orthorhombic YHfNi10 [Pmmm]
functional: DFT-r2SCAN
d_NN(Ni–Ni): 2.34 Å
Hf–Ni nearest-neighbor distance: 2.67 Å
Y–Ni nearest-neighbor distance: 2.79 Å

BaHf(PO4)2 [P-3], at 300 K
functional: DFT-r2SCAN
lattice contribution to the thermal diffusivity: 0.69 mm²/s
isochoric volumetric heat capacity: 1.94 MJ/(m³ K)

orthorhombic rubidium tetrathiophosphate [Pnma], T/K = 300
functional: r2SCAN+rVV10
phononic part of the thermal conductivity: 0.40 W/(m·K)
lattice contribution to thermal conductivity in the isotopically pure limit: 0.40 W/(m·K)
phonon thermal conductivity κ_ph in grains of size 100 nm: 0.37 W/(m·K)
lattice contribution to the thermal diffusivity: 0.31 mm²/s
isochoric volumetric heat capacity: 1.29 MJ/(m³ K)
anharmonic linewidth/frequency (heat-capacity-weighted, %): 5.7

Ti2O3 [C2/m]
functional: DFT-HSE06
max. abs. magnetic moment per Ti atom (within atomic spheres): 0.66 μB

(0 0 1) tetragonal Co9Si4B2 surface [I-42m], top layer B (out of CoB2), then 2 Si
functional: DFT-r2SCAN
workfunction: 4.92 eV

trigonal NaGaSiF6 [P312]
functional: DFT-HSE06
theoretical direct band gap: 6.31 eV
theoretical band gap with SOC: 6.16 eV

2D heterostructure WSi2N4/SnSb2Te4
functional: r2SCAN+rVV10
binding energy E_b: 16.45 meV/Å²
interlayer separation: 3.542 Å
interface dipole: -0.154 eV

orthorhombic MgCoBO4 [Pnma], Co_i
functional: r2SCAN with HSE06 band edges
(2+/1+) CTL above the VBM: 2.42 eV
(2+/1+) CTL below the CBM: 1.98 eV
(1+/0) CTL above the VBM: 2.80 eV
(1+/0) CTL below the CBM: 1.60 eV

monoclinic PbGe2S3 [P21/m]
functional: DFT-PBEsol
enthalpy of formation: -0.28 eV atom⁻¹

indium(III) phosphide, Ge_P
functional: r2SCAN+rVV10 with HSE06 band edges
remark: further charges may be stable
(0/1-) CTL above the VBM: 0.24 eV
(0/1-) CTL below the CBM: 1.17 eV
experiment: InP (F-43m): defect level above the valence band 0.21 eV (for Ge, acceptor, P site); InP (zincblende, F-43m): defect level above the valence band 210 meV (for Ge, acceptor)

monoclinic Li2YScSe2S2 [P2/m]
functional: r2SCAN+D3(BJ)-ATM
average high-frequency dielectric constant: 6.216
long-wavelength index of refraction (isotropic average): 2.493

hexagonal YbNiAl [P-62m]
functional: DFT-r2SCAN
shear modulus: 34.5 GPa
elastic modulus: 91.6 GPa
Poisson's ratio ν: 0.33
density: 8.18 g/cm^3
bulk modulus: 88.1 GPa
universal elastic anisotropy (A_U): 1.1